DFT results

r²SCAN+rVV10 predicts that K2CuNbS4 (space group No. 70) has a m_h* along a of 1.1 m_0, a m_h* (∥ b) of 4.0 m_0 and a hole mass parallel to the c-axis of 28 m_0.
r2SCAN gives γ-lead tetragermanate an effective hole mass along a direction tilted 9° from the normal to the b–c plane of 2.1 m_0, a m_h* (9° from c) of 7.7 m_0 and a m_h* (∥ b) of 16 m_0.
r2SCAN predicts that SrTa2V2O11 (space group Cm) has a m_h* (∥ b) of 1.6 m_0 and a m_h* along a of 3.4 m_0.
r2SCAN gives Na14Zn2S9 (space group No. 147) a m* of holes parallel to the (001) plane of 5.1 m_0 and a hole mass parallel to the c-axis of 12 m_0.
r²SCAN+rVV10 predicts that Tl2PbZrSe4 (space group No. 15) has an effective hole mass along a direction tilted 6° from the normal to the b–c plane of 0.20 m_0, a m_h* (∥ b) of 0.39 m_0 and a m_h* (6° from c) of 0.49 m_0.
r²SCAN+rVV10 gives LaYH2I4 (space group No. 187) a m* of holes parallel to the (001) plane of 1.6 m_0 and a hole mass parallel to the c-axis of 46 m_0.
r2SCAN predicts that calcium carbodiimide (space group No. 166) has a m* of holes parallel to the (001) plane of 1.7 m_0 and a hole mass parallel to the c-axis of 0.60 m_0.
r2SCAN gives ScGaO3 (space group No. 15) an effective mass of holes at 27° to the a-axis of 1.2 m_0, a hole effective mass at 27 degrees from the direction perpendicular to the ab plane of 4.5 m_0 and a m_h* (∥ b) of 5.1 m_0.
r²SCAN+rVV10 predicts that Rb3KAg2Sb2 (space group No. 6) has a hole effective mass at 10° from [101] of 2.5 m_0, a m_h* (∥ b) of 2.7 m_0 and a hole effective mass at 12° from [10−1] of 5.2 m_0.
r2SCAN predicts that potassium magnesium trichloride (space group No. 62) has a m_h* (∥ b) of 1.8 m_0, a hole mass parallel to the c-axis of 3.4 m_0 and a m_h* along a of 3.5 m_0.
r2SCAN predicts that apatite-type Ba5Os3O15Cl has a hole mass parallel to the c-axis of 21 m_0.
r²SCAN+rVV10 gives K4Cu2SbAs (space group No. 38) a hole mass parallel to the c-axis of 0.99 m_0, a m_h* along a of 1.2 m_0 and a m_h* (∥ b) of 5.0 m_0.
r²SCAN+rVV10 predicts that Tl3Sn2TaS6 (space group No. 12) has a m_h* (∥ b) of 0.12 m_0, an effective mass of holes at 6° to the a-axis of 0.20 m_0 and a hole effective mass at 6 degrees from the direction perpendicular to the ab plane of 0.91 m_0.
r²SCAN+U predicts that Ba2FeF6 (space group Cmce) has a hole mass parallel to the c-axis of 40 m_0 and a m_h* (∥ b) of 40 m_0.
r2SCAN gives Li4BiRhO6 (space group No. 5) a m_h* (∥ b) of 3.7 m_0, an effective mass of holes at 3° to the a-axis of 4.5 m_0 and a hole effective mass at 3 degrees from the direction perpendicular to the ab plane of 6.3 m_0.
r²SCAN+U gives Mo2O2(PO4)(P2O7) (space group No. 9) an effective hole mass along a direction tilted 13° from the normal to the b–c plane of 6.5 m_0 and a m_h* (13° from c) of 24 m_0.